Computed values

Calculations on SrMg3Ge8O20 (space group Pm) with DFT-r2SCAN yield an average distance from the Sr site to its 8 nearest neighbors of 2.495 Å.